Computed values

Hf1 Mg1 Zn1, (100)-oriented slab, about 8 Å thick, with Cd for the outermost Mg / PBEsol / density of states within about 0.2 eV of the Fermi level 0.687 states/eV per atom
Ca1 Tl3 (Pm-3m), (111) surface, 11.0 Å film / LDA (remark: doubtful) / density of states within about 0.2 eV of the Fermi level 0.762 states/eV per atom
Ag2 Al5 Ta1 (I4/mmm) / MS-PBEl / density of states within about 0.2 eV of the Fermi level 0.315 states/eV per atom
Mg5PdIn (P4/mmm) / HISS / density of states within about 0.2 eV of the Fermi level 0.282 states/eV per atom / shear modulus (Hill average) 31.15 GPa / Young's modulus (Hill average) 77.53 GPa / elastic constant C11 93.56 GPa / elastic constant C12 22.13 GPa / elastic constant C13 37.14 GPa
Ge3 Y1 (Cmcm), +2% biaxial strain in the (100) plane, other dimensions held / HSE12s / density of states within about 0.2 eV of the Fermi level 0.309 states/eV per atom
B2 VRu / optB88-vdW / density of states within about 0.2 eV of the Fermi level 1.746 states/eV per atom / mean Fermi velocity 2.919 10⁵ m/s
Ba8La (I4/mmm) / PBEsol / density of states within about 0.2 eV of the Fermi level 1.655 states/eV per atom / shear modulus (Hill average) 6.03 GPa / Young's modulus (Hill average) 14.93 GPa / elastic constant C11 22.71 GPa / elastic constant C12 -1.67 GPa / elastic constant C13 7.47 GPa
C1 Y3, (11-20)-oriented slab, about 7 Å thick, with Sc for the outermost Y / PBEsol / density of states within about 0.2 eV of the Fermi level 1.056 states/eV per atom
Ga3 Ge2 Sc3 Zn1 (P-62m), (10-10) surface, 17.6 Å film / r2SCAN / density of states within about 0.2 eV of the Fermi level 0.418 states/eV per atom
Ag1 Au2 La1 Zn2 (P-3m1) / rSCAN / density of states within about 0.2 eV of the Fermi level 0.523 states/eV per atom
L12 TiCo₃, +1.5% biaxial strain in the (001) plane, other dimensions held / SOGGA / density of states within about 0.2 eV of the Fermi level 1.206 states/eV per atom / mean Fermi velocity 2.334 10⁵ m/s / spin polarisation near the Fermi level -62.75 % / largest spin moment on one atom 1.075 μB / energy relative to the unstrained cell 5.458 meV/atom / mean in-plane stress, positive in tension 6.191 GPa
As1 Hf2 Zr2 (P-3m1) / HSEsol / density of states within about 0.2 eV of the Fermi level 0.534 states/eV per atom